Calculated properties

Compound	Space group	System	Functional	Remark	Result
Zr$_2$ON$_2$	P1	N self-interstitial	r²SCAN with HSE06 band edges	further charges may be stable	transition level ε(0/-) measured from the VBM 1.50 eV; transition level ε(0/-) measured down from the CBM 1.15 eV; transition level ε(-/3-) measured from the VBM 1.56 eV; transition level ε(-/3-) measured down from the CBM 1.09 eV
monoclinic HfO$_2$	-	Ba substitutional on Hf next to a La substitutional on Hf	HSE06	the host may rearrange around Ba_Hf–La_Hf(0); the host may rearrange around Ba_Hf–La_Hf(-1)	transition level ε(0/-) measured from the VBM 0.86 eV; transition level ε(0/-) measured down from the CBM 4.82 eV